At the r2SCAN+U and HSE06 level, orthorhombic magnesium zinc molybdenum oxide MgZnMoO4 (Imma, #74) (remark: has imaginary modes) shows an electronic permittivity of 4.50, a refractive index of 2.12, a birefringence of 0.361, a reflectance below the gap of 0.129, an electronic polarisability of 10.0 Å³ per formula unit and a highest polar longitudinal frequency of 753 cm-1.

According to r²SCAN, Cu2GeO3 (Cc) has an electronic permittivity of 5.85, an ionic permittivity of 4.71, a refractive index of 2.42, a birefringence of 0.189, a reflectance below the gap of 0.172 and an electronic polarisability of 11.0 Å³ per formula unit.

According to HSE06, hexagonal chromium dinitride (P-6m2, #187) has an electronic permittivity of 20.5, a refractive index of 4.53, a birefringence of 0.304, a reflectance below the gap of 0.408 and an electronic polarisability of 4.83 Å³ per formula unit.

At the r2SCAN and r2SCAN+rVV10 level, orthorhombic BrLuS (Pmmn, #59) shows an electronic permittivity of 4.44, an ionic permittivity of 5.14, a refractive index of 2.11, a birefringence of 0.265, a reflectance below the gap of 0.127 and an electronic polarisability of 10.5 Å³ per formula unit.

At the HSE06 level, Hg2TeO3 (Pma2) shows an electronic permittivity of 4.65, a refractive index of 2.16, a birefringence of 0.017, a reflectance below the gap of 0.134 and an electronic polarisability of 15.3 Å³ per formula unit.

According to r²SCAN, MgZn3O4 (Cm) has an electronic permittivity of 3.81, a lowest optical vibration at Γ of 102 cm⁻¹, a highest vibration at Γ, with the longitudinal shift of 632 cm⁻¹ and a mean frequency of the polar vibrations of 404 cm⁻¹.

According to HSE06, Ba2LuRuO6 (Fm-3m) has an electronic permittivity of 5.12, a refractive index of 2.26, a birefringence of 0.000, a reflectance below the gap of 0.150 and an electronic polarisability of 19.6 Å³ per formula unit.

According to r²SCAN, cubic Ba2ErO6Sb (Fm-3m, #225) has an electronic permittivity of 3.96, an ionic permittivity of 16.5, a refractive index of 1.99, a birefringence of 0.000, a reflectance below the gap of 0.110 and an electronic polarisability of 17.5 Å³ per formula unit.

At the HSE06 level, tetragonal magnesium gallium aluminum selenide MgGaAlSe4 (I-4, #82) shows an electronic permittivity of 5.38, a refractive index of 2.32, a birefringence of 0.041, a reflectance below the gap of 0.158 and an electronic polarisability of 24.9 Å³ per formula unit.

At the HSE06 level, spodiosite-type AsCa2ClO4 shows an electronic permittivity of 2.91, a refractive index of 1.71, a birefringence of 0.022, a reflectance below the gap of 0.068 and an electronic polarisability of 11.5 Å³ per formula unit.

At the r2SCAN+U and HSE06 level, tetragonal niobium vanadium oxide Nb2VO6 (P4_2/mnm, #136) (remark: has imaginary modes) shows an electronic permittivity of 7.83, a refractive index of 2.80, a birefringence of 0.384, a reflectance below the gap of 0.224, an electronic polarisability of 17.2 Å³ per formula unit and a highest polar longitudinal frequency of 768 cm-1.

According to HSE06, BaB5O7F3 (Cmc21) has an electronic permittivity of 2.28, a refractive index of 1.51, a birefringence of 0.109, a reflectance below the gap of 0.041 and an electronic polarisability of 13.6 Å³ per formula unit.